Simulation summary

Q: What does vdW-DF3-opt2 give for lithium gadolinium fluoride (I41/a)?
A: The spin magnetic moment of Gd is 6.83 μB.